compound; symmetry; method; plasma frequency [eV]; rms band velocity at the Fermi level [×10⁵ m/s]; bulk resistivity × electron mean free path [×10⁻¹⁶ Ω m²]; minimum plasma frequency [eV]; maximum plasma frequency [eV]; best-axis ρλ [×10⁻¹⁶ Ω m²]
CaPtAuAl5; Imm2; DFT (r2SCAN); 5.14; 8.83; 17.2; 4.91; 5.46; 15.1
Ba2SrZn9; R-3m, #166; DFT (r2SCAN); 4.24; 5.79; 17.0; 4.11; 4.29; 16.4
HfZr2Ni2Pd2As4; Pm; DFT (r2SCAN); 0.98; 2.36; 131; 0.72; 1.09; 99.2
YIrGaAl4; P4/mmm, #123; DFT (r2SCAN); 4.64; 8.20; 19.5; 3.26; 5.19; 15.6